1. orthorhombic In2TeS2 [Imm2]: PET-OMAD-S (machine-learned potential) cell volume V 285.8 Å³, number of atoms in the cell 10
2. tetragonal In2BiTe [P4/mmm]: DFT (r2SCAN) unit-cell volume (4 atoms) 121.5 Å³, volume per atom 30.38 Å³
3. orthorhombic MgTiO3 [Cmc2_1]: r2SCAN+D3(BJ) volume of the conventional unit cell (Z = 4) 203.8 Å³
4. cubic Ti2NiAg [Fm-3m]: DFT (PBEsol) unit cell volume (16 atoms) 239.4 Å³, volume per atom 14.96 Å³
5. hexagonal TaNbS2Se2 [P-6m2]: PBE+D3(BJ) unit cell volume 120.0 Å³, number of formula units Z 1, volume per atom 19.99 Å³
6. rhombohedral CsGeI3: BLYP (remark: it relaxed far from the starting structure) unit cell volume (hexagonal axes, 15 atoms) 867.3 Å³, volume per atom 57.82 Å³
7. MnRhSb [F-43m]: HSE03 conventional cell volume (Z = 4) 230.6 Å³
8. trigonal HfTaSnTe6 [P3m1]: rev-vdW-DF2 volume of the conventional unit cell (9 atoms) 267.1 Å³, volume per atom 29.68 Å³
9. orthorhombic Cs2Se2S [Pmn2_1]: DFT (r2SCAN) unit-cell volume (Z = 4) 748.4 Å³, volume per atom 37.42 Å³
10. tetragonal MnFe2Ni2 [I4mm]: DFT (PBE) unit-cell volume 108.1 Å³, number of atoms in the cell 10
11. PtSiSb2 [C2/c]: r2SCAN+rVV10 volume of the unit cell (160 atoms) 3520 Å³
12. monoclinic TaV5N10 [Cm]: DFT (r2SCAN) unit cell volume 351.6 Å³, number of atoms in the cell 32, volume per atom 10.99 Å³